Computed values

YLaPS (space group R3m) by r2SCAN meta-GGA => V_zz(P) 0.50 ×10²¹ V/m², η_Q(P) 0.00, V_zz(S) -0.82 ×10²¹ V/m², η_Q(S) 0.00, magnitude of e²qQ/h at the S site 1.37 MHz, maximum sulfur nuclear quadrupole resonance (NQR) frequency 0.684 MHz
Rh4Fe3Cr (space group P4/mmm) by r2SCAN meta-GGA => V_zz(Cr) -1.51 ×10²¹ V/m², η_Q(Cr) 0.34, magnitude of e²qQ/h at the Cr site 5.48 MHz, maximum chromium nuclear quadrupole resonance (NQR) frequency 2.79 MHz, V_zz(Rh) -1.31 ×10²¹ V/m², η_Q(Rh) 0.11
CrMo4W3 (space group P4/mmm) by r2SCAN meta-GGA => V_zz(Cr) -1.37 ×10²¹ V/m², η_Q(Cr) 0.00, magnitude of e²qQ/h at the Cr site 4.96 MHz, maximum chromium nuclear quadrupole resonance (NQR) frequency 2.48 MHz
Sn2Au9Sr (space group R-3m) by r2SCAN meta-GGA => V_zz(Sr) 5.83 ×10²¹ V/m², η_Q(Sr) 0.00, magnitude of e²qQ/h at the Sr site 43.0 MHz, maximum strontium nuclear quadrupole resonance (NQR) frequency 7.16 MHz, V_zz(Sn) -1.32 ×10²¹ V/m², η_Q(Sn) 0.27
LaYNi2Si2 (space group P-3m1) by r2SCAN meta-GGA => V_zz(La) -13.3 ×10²¹ V/m², η_Q(La) 0.00, magnitude of e²qQ/h at the La site 66.4 MHz, maximum lanthanum nuclear quadrupole resonance (NQR) frequency 14.2 MHz, V_zz(Y) -3.35 ×10²¹ V/m², η_Q(Y) 0.00
RuV11 (space group Immm) by r2SCAN meta-GGA => V_zz(Ru) -0.81 ×10²¹ V/m², η_Q(Ru) 0.67, magnitude of e²qQ/h at the Ru site 9.02 MHz, maximum ruthenium nuclear quadrupole resonance (NQR) frequency 2.52 MHz
La2RhPt3As4 (space group P-4m2) by r2SCAN meta-GGA => V_zz(La) -1.09 ×10²¹ V/m², η_Q(La) 0.10, magnitude of e²qQ/h at the La site 5.41 MHz, maximum lanthanum nuclear quadrupole resonance (NQR) frequency 1.16 MHz, V_zz(Rh) -2.04 ×10²¹ V/m², η_Q(Rh) 0.00
Cu3NiO6H6Cl2 (space group R-3m) by r2SCAN+U => V_zz(Cu) -15.9 ×10²¹ V/m², η_Q(Cu) 0.12, magnitude of e²qQ/h at the Cu site 84.6 MHz, maximum copper nuclear quadrupole resonance (NQR) frequency 42.4 MHz, V_zz(Ni) -0.25 ×10²¹ V/m², η_Q(Ni) 0.45
KN2SO2F5 (space group P21/m) by r2SCAN+rVV10 => V_zz(K) 0.45 ×10²¹ V/m², η_Q(K) 0.43, magnitude of e²qQ/h at the K site 0.653 MHz, maximum potassium nuclear quadrupole resonance (NQR) frequency 0.336 MHz, V_zz(S) -7.92 ×10²¹ V/m², η_Q(S) 0.05
In2Ag3Ba (space group P6/mmm) by r2SCAN meta-GGA => V_zz(In) -10.6 ×10²¹ V/m², η_Q(In) 0.00, magnitude of e²qQ/h at the In site 197 MHz, maximum indium nuclear quadrupole resonance (NQR) frequency 32.8 MHz
AlCuTm (space group P-62m) by r2SCAN meta-GGA => V_zz(Al) 0.61 ×10²¹ V/m², η_Q(Al) 0.04, magnitude of e²qQ/h at the Al site 2.15 MHz, maximum aluminum nuclear quadrupole resonance (NQR) frequency 0.645 MHz
Bi6Y5Ba (space group C2/m) by r2SCAN+rVV10 => V_zz(Ba) 0.55 ×10²¹ V/m², η_Q(Ba) 0.31, magnitude of e²qQ/h at the Ba site 3.11 MHz, maximum barium nuclear quadrupole resonance (NQR) frequency 1.58 MHz
Ga2ScNaI6 (space group R3) by r2SCAN+rVV10 => V_zz(Na) 0.056 ×10²¹ V/m², η_Q(Na) 0.00, magnitude of e²qQ/h at the Na site 0.142 MHz, maximum sodium nuclear quadrupole resonance (NQR) frequency 0.071 MHz, V_zz(Sc) -0.054 ×10²¹ V/m², η_Q(Sc) 0.00
AlNi2Y (space group Pmmn) by r2SCAN meta-GGA => V_zz(Y) -7.05 ×10²¹ V/m², η_Q(Y) 0.46, V_zz(Ni) 4.57 ×10²¹ V/m², η_Q(Ni) 0.25, magnitude of e²qQ/h at the Ni site 17.9 MHz, maximum nickel nuclear quadrupole resonance (NQR) frequency 9.04 MHz
TiHfGe2Sb2 (space group P4mm) by r2SCAN meta-GGA => V_zz(Hf) -3.81 ×10²¹ V/m², η_Q(Hf) 0.00, magnitude of e²qQ/h at the Hf site 310 MHz, maximum hafnium nuclear quadrupole resonance (NQR) frequency 66.5 MHz, V_zz(Ti) -1.85 ×10²¹ V/m², η_Q(Ti) 0.00
OsCoKP2 (space group I-4m2) by r2SCAN meta-GGA => V_zz(K) -1.39 ×10²¹ V/m², η_Q(K) 0.00, magnitude of e²qQ/h at the K site 2.03 MHz, maximum potassium nuclear quadrupole resonance (NQR) frequency 1.02 MHz, η_Q(Co) 0.00